DFT results

Calculations on CuAl2AsS2 (I-4m2, No. 119) (fixed CuGa2AsS2 cell) with PBEsol (remark: without LO-TO splitting) yield a highest optical phonon frequency at Γ of 443 1/cm.